Simulation summary

DFT (PBEsol) predicts that the anion-first junction between Al4As3Sb and underlying GaIn3As4 held at +0% strain has a barrier layer strain (absolute value) of 3.18 %.